PBEsol+DMFT run on infinite-layer LaNiO2 finished: largest lasting moment of a d shell in the paramagnet = 0.801 μB, largest instantaneous moment of a d shell = 1.082 μB
PBEsol+DMFT run on Ti2V3N5 (P-6m2) finished: largest lasting moment of a d shell in the paramagnet = 0.204 μB, largest instantaneous moment of a d shell = 1.671 μB, mass enhancement of the quasiparticles = 1.259
PBEsol+DMFT run on lithium triniobate (C2/c) finished: largest lasting moment of a d shell in the paramagnet = 0.000 μB, largest instantaneous moment of a d shell = 1.360 μB
PBEsol+DMFT run on Co2WSi2 (I4/mmm) finished: largest lasting moment of a d shell in the paramagnet = 0.154 μB, largest instantaneous moment of a d shell = 1.331 μB, mass enhancement of the quasiparticles = 1.222
PBEsol+DMFT run on C11b Cr2Al (I4/mmm) finished: largest lasting moment of a d shell in the paramagnet = 0.245 μB, largest instantaneous moment of a d shell = 1.942 μB, mass enhancement of the quasiparticles = 1.323
PBEsol+DMFT run on MnNi5 (P-62m), (0001) biaxial strain, ε = -0.75% finished: largest lasting moment of a d shell in the paramagnet = 3.345 μB, largest instantaneous moment of a d shell = 3.550 μB
PBEsol+DMFT run on Mn2Co3Si (P-3m1) finished: largest lasting moment of a d shell in the paramagnet = 3.316 μB, largest instantaneous moment of a d shell = 3.517 μB
PBEsol+DMFT run on Sr2Mn2CP2 (C2/m) finished: largest lasting moment of a d shell in the paramagnet = 0.494 μB, largest instantaneous moment of a d shell = 1.985 μB, mass enhancement of the quasiparticles = 1.435